Computed values

Pd6Ga6Al2Cd (R-3) was studied in r2SCAN, where its energy of mixing from Pd2Ga2Al and Pd2Ga2Cd in the P-3m1 structure equals 1.454 meV/atom.